Computed values

Q: What does HSE06+BSE give for tetragonal SiGe3O8 (P-4, #81)?
A: The binding energy of the first direct exciton is 1.337 eV, the excitation energy of the lowest-lying bright excitonic state is 4.840 eV and the refractive index at λ = 589 nm from the Bethe–Salpeter equation is 1.685.

Q: What does r2SCAN + spin-orbit coupling give for tetragonal Y2CrPt3Si4 (P-4m2, #115)?
A: The magnetocrystalline anisotropy constant is 2.18 MJ/m³ and the MAE is 2.3 meV per magnetic atom.